{"formula": "Ra2MnMoO6", "sg": "Fm-3m", "xc": "r²SCAN+U", "energy above hull (E_hull) [meV per atom]": 0.0, "ρ [g cm⁻³]": 8.07, "heat of formation with spin-orbit effects included [eV per atom]": -2.576}